silver cadmium bromide AgCdBr3 (space group R3c) by a learned potential, quasi-harmonic to first order, at constant pressure, on a structure that the potential relaxed and DFT didn't -> C_p at room temperature (MLIP) 125.5 J/(mol K)
Li-Pd-Hg-Cd compound Li4PdHg2Cd (space group I4/mmm) by a learned potential, quasi-harmonic to first order, at constant pressure, on a structure that the potential relaxed and DFT didn't -> C_p at room temperature (MLIP) 193.6 J/(mol K)
Cu3Ge4As7 (space group R3) by a learned potential, quasi-harmonic to first order, at constant pressure, on a structure that the potential relaxed and DFT didn't -> C_p at room temperature (MLIP) 329 J/(mol K)
barium strontium rhodium antimonide Ba4SrRh6Sb6 (space group Im-3m) by a learned potential, quasi-harmonic to first order, at constant pressure, on a structure that the potential relaxed and DFT didn't -> C_p at room temperature (MLIP) 418 J/(mol K)
zinc zirconium nitride ZnZrN2 (space group P63/mmc) by PET-OMAD, quasi-harmonic to first order, at constant pressure (on a structure that the potential relaxed and DFT didn't) -> C_p at room temperature (MLIP) 77.2 J/(mol K)
strontium lead lanthanum fluoride SrPbLaF7 (space group Cm) by PET-MAD, quasi-harmonic to first order, at constant pressure (on a structure that the potential relaxed and DFT didn't) -> C_p at room temperature (MLIP) 228 J/(mol K)
KMgAsO3 (space group P213) by a learned potential, quasi-harmonic to first order, at constant pressure, on a structure that the potential relaxed and DFT didn't -> C_p at room temperature (MLIP) 126.6 J/(mol K)
A15 Zr3Sn (space group Pm-3n) by a learned potential, quasi-harmonic to first order, at constant pressure, on a structure that the potential relaxed and DFT didn't -> C_p at room temperature (MLIP) 98.0 J/(mol K)
molybdenum manganese boride MoMn2B (space group Cmcm) by a learned potential, quasi-harmonic to first order, at constant pressure, on a structure that the potential relaxed and DFT didn't -> C_p at room temperature (MLIP) 82.8 J/(mol K)
Zr5CuPb3 (space group P63/mcm) by a learned potential, quasi-harmonic to first order, at constant pressure, on a structure that the potential relaxed and DFT didn't -> C_p at room temperature (MLIP) 219.6 J/(mol K)
calcium palladium germanide Ca5Pd6Ge6 (space group Im-3m) by a learned potential, quasi-harmonic to first order, at constant pressure, on a structure that the potential relaxed and DFT didn't -> C_p at room temperature (MLIP) 411 J/(mol K)
CuPt-ordered In2SbAs by PET-OMAD, quasi-harmonic to first order, at constant pressure (on a structure that the potential relaxed and DFT didn't) -> C_p at room temperature (MLIP) 96.4 J/(mol K)
Sr2Pd3Ag (space group P63/mmc) by a learned potential, quasi-harmonic to first order, at constant pressure, on a structure that the potential relaxed and DFT didn't -> C_p at room temperature (MLIP) 149.4 J/(mol K)
zirconium iridium telluride Zr3IrTe3 (space group P63/m) by a learned potential, quasi-harmonic to first order, at constant pressure, on a structure that the potential relaxed and DFT didn't -> C_p at room temperature (MLIP) 169.4 J/(mol K)
MgSn2F6 (space group P21/c) by a learned potential, quasi-harmonic to first order, at constant pressure, on a structure that the potential relaxed and DFT didn't -> C_p at room temperature (MLIP) 196.2 J/(mol K)
calcium gold arsenide CaAuAs (space group P-62m) by PET-OMAD, quasi-harmonic to first order, at constant pressure (on a structure that the potential relaxed and DFT didn't) -> C_p at room temperature (MLIP) 76.2 J/(mol K)
rhodium arsenide RhAs3 (space group Im-3) by a learned potential, quasi-harmonic to first order, at constant pressure, on a structure that the potential relaxed and DFT didn't -> C_p at room temperature (MLIP) 91.6 J/(mol K)
LiMg (space group Pm-3m) by PET-OMAD, quasi-harmonic to first order, at constant pressure, on a structure that the potential relaxed and DFT didn't -> C_p at room temperature (MLIP) 47.0 J/(mol K)
lutetium palladium arsenide LuPdAs (space group Pnma) by a learned potential, quasi-harmonic to first order, at constant pressure, on a structure that the potential relaxed and DFT didn't -> C_p at room temperature (MLIP) 73.8 J/(mol K)
Al3Ge5Si2As2 (space group P-4m2) by a learned potential, quasi-harmonic to first order, at constant pressure, on a structure that the potential relaxed and DFT didn't -> C_p at room temperature (MLIP) 265 J/(mol K)
Pd-Ga compound Pd5Ga3 (space group Pbam) by a learned potential, quasi-harmonic to first order, at constant pressure, on a structure that the potential relaxed and DFT didn't -> C_p at room temperature (MLIP) 196.8 J/(mol K)
magnesium beryllium phosphide MgBe2P2 (space group P-3m1) by PET-OMAD, quasi-harmonic to first order, at constant pressure (on a structure that the potential relaxed and DFT didn't) -> C_p at room temperature (MLIP) 101.0 J/(mol K)
thorium iridium boride ThIrB2 (space group Pnma) by PET-MAD, quasi-harmonic to first order, at constant pressure, on a structure that the potential relaxed and DFT didn't -> C_p at room temperature (MLIP) 82.4 J/(mol K)
Au-Tl compound Au4Tl3 (space group R-3m) by PET-OMAD, quasi-harmonic to first order, at constant pressure (on a structure that the potential relaxed and DFT didn't) -> C_p at room temperature (MLIP) 181.3 J/(mol K)
ScCu2 (space group Imma) by a learned potential, quasi-harmonic to first order, at constant pressure, on a structure that the potential relaxed and DFT didn't -> C_p at room temperature (MLIP) 72.3 J/(mol K)
Na5Pt6Ge6 (space group Im-3m) by a learned potential, quasi-harmonic to first order, at constant pressure, on a structure that the potential relaxed and DFT didn't -> C_p at room temperature (MLIP) 413 J/(mol K)
ScZr (space group Pmma) by PET-OMAD, quasi-harmonic to first order, at constant pressure (on a structure that the potential relaxed and DFT didn't) -> C_p at room temperature (MLIP) 48.0 J/(mol K)
MgF2 (space group P-31m) by PET-OMAD, quasi-harmonic to first order, at constant pressure (on a structure that the potential relaxed and DFT didn't) -> C_p at room temperature (MLIP) 62.1 J/(mol K); vs measured: MgF2 (P42/mnm): heat capacity 61.54 J/(mol K) (298.15 K)
SrTlIn (space group P63mc) by PET-OMAD, quasi-harmonic to first order, at constant pressure (on a structure that the potential relaxed and DFT didn't) -> C_p at room temperature (MLIP) 76.5 J/(mol K)
V2Be3Si (space group Cmcm) by PET-OMAD, quasi-harmonic to first order, at constant pressure (on a structure that the potential relaxed and DFT didn't) -> C_p at room temperature (MLIP) 112.8 J/(mol K)
Ir5Cu2SiB2 (space group P4/mbm) by a learned potential, quasi-harmonic to first order, at constant pressure, on a structure that the potential relaxed and DFT didn't -> C_p at room temperature (MLIP) 222 J/(mol K)
Ca3AuHg3Sn2 (space group P-62m) by PET-OMAD, quasi-harmonic to first order, at constant pressure, on a structure that the potential relaxed and DFT didn't -> C_p at room temperature (MLIP) 223.2 J/(mol K)